First-principles data

GGA-PBEsol gives K4PbP2 (space group R-3m) a volume of the unit cell (hexagonal axes, 21 atoms) of 778.3 Å³ and a volume per atom of 37.06 Å³.
r²SCAN gives CuBC4N4 (space group P-43m) a volume of the unit cell of 156.1 Å³, a number of formula units Z of 1 and a volume per atom of 15.61 Å³.
r²SCAN gives VO2 (space group Cmcm) a volume of the unit cell (Z = 8) of 281.9 Å³.
r²SCAN gives Hf5ZrGa2N2 (space group Amm2) a volume of the unit cell of 329.1 Å³, a number of formula units Z of 2 and a volume per atom of 16.46 Å³.
rVV10 predicts that SnTeHBr (space group R3m) has a volume of the unit cell (hexagonal axes, Z = 3) of 293.3 Å³.
r2SCAN+D3(BJ) predicts that Ga2Ge4O11 (space group P-1) has a volume of the unit cell (17 atoms) of 240.7 Å³.
HSE gives In2Ga2As3Sb (space group Amm2) a volume of the unit cell of 434.8 Å³ and a number of atoms in the cell of 16.
r²SCAN gives LiZn3PN4 (space group P-43m) a volume of the unit cell (Z = 1) of 89.01 Å³.